GGA-PBEsol run on cubic ordered CsI0.75Br0.25 (Im-3m) finished: density = 4.651 g/cm³, mean distance to the nearest neighbour = 3.860 Å, lattice constant a = 8.915 Å, mean distance from Br to its 8 nearest neighbours = 3.860 Å, mean distance from I to its 8 nearest neighbours = 3.860 Å
r²SCAN run on Er3TlB (Pm-3m) finished: density = 9.77 g/cm³, energy above competing phases = 83 meV/atom, states at Fermi level = 0.88 per eV per atom
r²SCAN run on rhombohedral CsS3I (R3m) finished: density = 3.52 g/cm³, energy above competing phases = 628 meV/atom, cohesive energy = 2.24 eV/atom
r²SCAN run on rhombohedral Li2PdAg2 (R-3m) finished: density = 7.23 g/cm³, energy above competing phases = 36 meV/atom, cohesive energy = 2.81 eV/atom, states at Fermi level = 0.28 per eV per atom
r²SCAN run on Ti17O24S10 (C2) finished: density = 3.32 g/cm³, energy above competing phases = 29 meV/atom, cohesive energy = 6.24 eV/atom
r²SCAN+U run on orthorhombic CrF3 (Pnma) finished: density = 3.79 g/cm³, energy above competing phases = 5 meV/atom; vs observed: CrF3 (R-3c): density = 3.8 g/cm³ (288 to 298 K)
r²SCAN run on C14 Cu2Cd finished: density = 9.29 g/cm³, states at Fermi level = 0.34 per eV per atom
r²SCAN run on orthorhombic ScNbO4 (Pnc2), spin polarisation off finished: density = 4.78 g/cm³, cohesive energy = 6.98 eV/atom
r²SCAN+rVV10 run on triclinic Ge2(SH)2S3 (P-1) finished: density = 2.71 g/cm³, energy above competing phases = 4 meV/atom, cohesive energy = 3.45 eV/atom; vs observed: density = 2.652 g/cm³ (triclinic, single crystal, 173 K, calculated from X-ray cell, X-ray diffraction)
r²SCAN run on cubic ScOsGa2 (Pm-3m) finished: density = 9.77 g/cm³, cohesive energy = 4.76 eV/atom, states at Fermi level = 0.53 per eV per atom
r²SCAN run on orthorhombic Gd2PtGe (Amm2) finished: density = 10.38 g/cm³, energy above competing phases = 7 meV/atom, cohesive energy = 5.50 eV/atom, states at Fermi level = 0.35 per eV per atom
r²SCAN run on tetragonal ordered PbBr0.5Cl1.5 (P-4m2) finished: density = 5.56 g/cm³, energy above competing phases = 35 meV/atom
r²SCAN+rVV10 run on hexagonal KLuTe2 (P63/mmc) finished: density = 5.76 g/cm³, energy above competing phases = 8 meV/atom, cohesive energy = 4.20 eV/atom
r²SCAN+U run on monoclinic TiTaO4 (C2) finished: density = 6.15 g/cm³, energy above competing phases = 29 meV/atom
GGA-PBE run on tetragonal Li7Sc2Zn3 (P4/mmm) finished: density = 2.48 g/cm³, energy above competing phases = 13 meV/atom, cohesive energy = 2.05 eV/atom, states at Fermi level = 0.56 per eV per atom
r²SCAN+U run on tetragonal CoSnAs2O6 (I-42d) finished: density = 4.56 g/cm³, energy above competing phases = 48 meV/atom
r²SCAN+U run on Ra2TiTcO6 (Amm2) finished: density = 8.45 g/cm³, energy above competing phases = 20 meV/atom
r²SCAN run on K4B5N5F4 (Pc) finished: density = 2.37 g/cm³, energy above competing phases = 49 meV/atom, cohesive energy = 5.45 eV/atom
r²SCAN+rVV10 run on tetragonal GdBiCuO4 (I4mm) finished: density = 8.80 g/cm³, energy above competing phases = 23 meV/atom, cohesive energy = 5.25 eV/atom
r²SCAN run on hexagonal NbHS2 (P63/mmc) finished: density = 4.07 g/cm³
r²SCAN+U run on RbFe2V2O8 (P-1) finished: density = 3.81 g/cm³, energy above competing phases = 27 meV/atom
GGA-PBE run on cubic VOsIrZn (F-43m) finished: density = 15.01 g/cm³, energy above competing phases = 54 meV/atom, cohesive energy = 5.80 eV/atom, states at Fermi level = 0.22 per eV per atom
r²SCAN+U run on monoclinic Li3VF6 (C2/m) finished: density = 2.98 g/cm³, energy above competing phases = 33 meV/atom
r²SCAN run on cubic Os2TiAl (Fm-3m) finished: density = 13.42 g/cm³, energy above competing phases = -22 meV/atom, cohesive energy = 6.79 eV/atom, states at Fermi level = 0.62 per eV per atom